Within PBEsol+DMFT, the Mg-Ta-Co-Ga compound MgTaCo4Ga2 (P4/mmm, No. 123) (ε_[110] = +0.75%, uniaxial) is found to have an electronic heat capacity coefficient γ of 33.744 mJ/(mol K²).